Calculated properties

Nb5TcNi2B6 (space group Cm) was studied in PBEsol, where its G equals 190 GPa and its Young's modulus equals 466 GPa.

Within r2SCAN, Cu3In2GaSe6 (space group C2) is found to have a ratio of bulk modulus to shear modulus of 2.47, a longitudinal sound velocity of 4.17 km s⁻¹, a transverse speed of sound of 2.14 km s⁻¹, a mean sound speed of 2.40 km s⁻¹, a Debye temperature θD of 249 K and an amorphous limit of the lattice thermal conductivity of 0.57 W/mK.

Within r2SCAN+rVV10, orthorhombic Ga4SrSe7 (space group Pmn21, #31) is found to have a lattice thermal conductivity along the a axis at 300 K from the Boltzmann transport equation with r2SCAN of 0.59 W/mK, a κ_lat,b (300 K, BTE, r2SCAN) of 1.22 W/mK, a c-axis phonon thermal conductivity κph at T = 300 K (Boltzmann transport equation, r²SCAN meta-GGA) of 1.07 W/mK, a phonon mean free path at 50% cumulative lattice thermal conductivity at 300 K (BTE, r2SCAN) of 17.9 nm, a r2SCAN-BTE orientationally averaged lattice thermal conductivity at 300 K in the isotopically pure limit of 0.97 W/mK and a four-phonon scattering fraction for heat-carrying modes at 300 K from the Boltzmann transport equation with r2SCAN of 14.8 %.

Within r2SCAN with HSE06 band edges, Li_Zn in monoclinic WZn2O4 (space group C2/c, #15) (in the growth that favours it most) is found to have a defect formation energy at mid-gap of 0.80 eV.

Sn_In in tetragonal InMg2AgS4 (space group I-42m, #121) (in the growth that favours it most) was studied in r2SCAN with HSE06 band edges (remark: further charges may be stable), where its defect formation energy at mid-gap equals 0.30 eV.

Within HSE06, of the electrons alone, at long wavelengths, tetragonal Ti2CaBaO6 (space group I4mm, #107) is found to have a birefringence Δn of 0.098 and a RI of 2.145.

Within r2SCAN, triclinic Zr11YLiO23 (space group P1, #1) is found to have a D_calc of 5.62 g/cc and an atomization energy per atom of 7.29 eV per atom.

monoclinic Mn3Ba8N8 (space group C2/m, #12) was studied in r2SCAN, where its volume equals 22.6 Å^3/atom.

monoclinic Cd3PbTe4 (space group Cm, #8) was studied in PET-OMAD-S (machine-learned potential), where its incompressibility equals 26 GPa.

Within r2SCAN, ZrCuSiAs-type LaZnAsO (space group P4/nmm) is found to have an incompressibility of 75 GPa.

Within r2SCAN, monoclinic SnAlCsF6 (space group Cm, #8) is found to have a volume of 17.6 Å^3/atom.

Within PBEsol, Ag3Rh3Ni6Al4 (space group Cm) is found to have a formation energy per atom of -0.27 eV per atom.

triclinic Cu5Bi2B4O14 (space group P-1, #2) was studied in r2SCAN, where its logarithmic derivative of the magnetic moment with respect to volume equals 0.04 and its modulus of hydrostatic compression equals 54.3 GPa.

monoclinic AgCeCsSe3 (space group P21/m, #11) was studied in r2SCAN+rVV10 shifted to the HSE06 gap, where its calculated optical absorption onset relative to Eg equals 0.08 eV, its threshold energy for direct absorption of 10 per micrometer equals 1.97 eV, its direct optical absorption coefficient α at λ = 589 nm equals 9.6 per μm and its photovoltaic efficiency limit of a 0.5 μm film from direct optical transitions equals 28.3 %.

CoO2 (space group C2/m) was studied in r2SCAN+U+rVV10, where its ratio of bulk modulus to shear modulus equals 1.85, its longitudinal sound velocity equals 5.23 km s⁻¹, its transverse speed of sound equals 2.93 km s⁻¹, its mean sound speed equals 3.27 km s⁻¹, its Debye temperature θD equals 452 K and its amorphous limit of the lattice thermal conductivity equals 1.3 W/mK.

Within r2SCAN with spin–orbit coupling, hole-type charge carriers in orthorhombic MgNaH3 (space group Pnma, #62) is found to have a (PF/τ)_max (300 K) of 13 ×10¹⁰ W/(m K² s), a (PF/τ)_max (600 K) of 38 ×10¹⁰ W/(m K² s) and a (PF/τ)_max (900 K) of 59 ×10¹⁰ W/(m K² s).

Within PBEsol+DMFT, monoclinic TiHfO4 (space group Pm, #6) (on the lattice of HfZrO4) is found to have a highest long-lived on-site d-electron moment in the paramagnetic (PM) phase of 0.000 μB and a largest unscreened (instantaneous) d-shell local moment of 1.155 μB.

monoclinic PtF5 (space group P21/c, #14) was studied in r2SCAN+rVV10, where its modulus of the Pt atomic spin moment with SO coupling equals 0.23 μB and its net spin magnetic moment including spin–orbit interaction equals 0.68 μB per formula unit.

Ti8Ir (space group I4/mmm) (at 8 GPa) was studied in MS0, where its DOS within ~0.2 eV of EF equals 1.580 states/eV per atom.

tetragonal ScSrAs (space group P4/nmm, #129) was studied in r2SCAN+rVV10, where its unscreened free-electron (Drude) plasma energy equals 2.29 eV, its lowest principal unscreened plasma frequency equals 2.06 eV, its energy of the lowest-lying plasmon equals 13.09 eV, its solar absorptance αs (opaque) equals 67 %, its VLT (10 nm film) equals 60 % and its hyperbolic bandwidth equals 0.00 eV.

Within r2SCAN, LiNd2O3 (space group Immm) is found to have a G of 85 GPa and a Young's modulus of 214 GPa.

Within r2SCAN, tetragonal ZrMgN2 (space group I41/amd, #141) is found to have a root-mean-square displacement of Mg along one axis at 298 K of 0.075 Å, a root-mean-square displacement of Zr along one axis at 298 K of 0.058 Å and a root-mean-square displacement of N along one axis at 298 K of 0.063 Å.

monoclinic AlHg2LiO4 (space group P2/c, #13) was studied in PBEsol, with faces that a learned potential relaxed and DFT didn't, where its E_f (5 nm NP, from slabs relaxed by MLIP, not DFT) equals -1.404 eV per atom.

Within the study of adsorption in HSE06 (starting from r2SCAN's structures), a (100)-oriented surface of rocksalt ZrC (space group Fm-3m, #225) is found to have a H adsorption energy (HSE06) of -0.75 eV, a Cl adsorption energy (HSE06) of -0.39 eV and a HSE06 adsorption energy of H relative to that of Cl of -0.36 eV.